[r²SCAN+rVV10] ZrTiIn2Si3Te [Cmcm]: total magnetic moment per formula unit = 0.00 μB
[DFT-PBEsol] NiCu [R-3m]: total spin moment = 0.39 μB per formula unit
[DFT (r2SCAN)] langasite-type Ca3Ga2Ge4O14: total spin moment = 0.00 μB/formula unit
[DFT (r2SCAN)] WMo2N [P21/m]: magnetic moment = 0.00 μB per formula unit